Simulation summary

Crystal & Space group & Case & Method & Remark & Result \\
\hline
Ca$_3$MgN$_2$ & No. 12 & - & r2SCAN+rVV10 & - & reflectance at 450 nm 26 %; reflectance at 550 nm 22 %; reflectance at 633 nm 17 %; reflectance at 650 nm 17 % \\
ZrMoO5 & C2/c & - & r2SCAN meta-GGA & - & shear modulus of elasticity 28.8 GPa; Young's modulus 68.6 GPa; Poisson coefficient 0.19; mass density 3.84 g/cm3; bulk modulus 14.8 GPa; universal anisotropy index A^U 8.7 \\
Cd$_x$Ge$_{1-x}$Se (x = 0.75) & No. 186 & chemically disordered alloy & r2SCAN+rVV10 & The cell didn't keep the structure that is given, since its atoms moved up to 1.9 Å from their sites and it was strained by 5%, so its values are those of a distorted form & formation energy from the elements -0.53 eV/atom \\
BiCuO$_2$ & No. 11 & point defect V$_\text{O}$, site 2e at 0.8 0.25 0.92 & HSE06 hybrid DFT & further charges may be stable & (+2/0) level relative to the valence band maximum 0.72 eV; (+2/0) level's depth below the conduction band minimum 1.11 eV \\